First-principles data

formula	space group	case	theory	remark	γ_surf [J m⁻²]
Cs5AsS4Cl2	Amm2, #38	(010) slab	r2SCAN meta-GGA	perhaps lowered by a distortion	0.19
Ga2IrO6	P312	(2-1-12) surface	r2SCAN meta-GGA	-	0.90